Computed values

Compound; Symmetry; System; Method; Remark; Result
MoLi4O5; P-1; -; HSE; without LO-TO splitting; ω_max(Γ) 852 cm-1
AlCsF4; P-62m; -; r2SCAN+rVV10; -; bulk modulus B 43 GPa
Sn2GeSe6; C2/m; 2D form, layer number N = 1; SevenNet-0+D3(BJ) (machine-learned potential); -; cleavage energy E_cl 0.31 J m⁻²
InKSe2; I-42d; -; r2SCAN+rVV10; -; "ρ 4.10 g/cm³; signed distance to the hull of all other phases (positive above) 52 meV atom⁻¹; crystal binding energy relative to isolated atoms 3.30 eV atom⁻¹"
RuInSr2O6; P21/c; -; GGA-PBE; -; "max. atomic moment 1.49 μB; μ_0M_s 0.00 T; min(E_non-FM) − E_FM -24 meV per magnetic atom"
Zr2B2Se; P63/mmc; -; r2SCAN+rVV10; -; E_f -1.23 eV atom⁻¹
Pb2TlLu2; P4/mbm; -; r²SCAN; -; "ρ 11.53 g/cm³; signed distance to the hull of all other phases (positive above) 168 meV atom⁻¹; crystal binding energy relative to isolated atoms 3.52 eV atom⁻¹; electronic density of states at the Fermi level N(E_F) 0.46 per eV per atom"
Na2SnGe; P1; -; r²SCAN; -; atomic volume 26.1 A^3/atom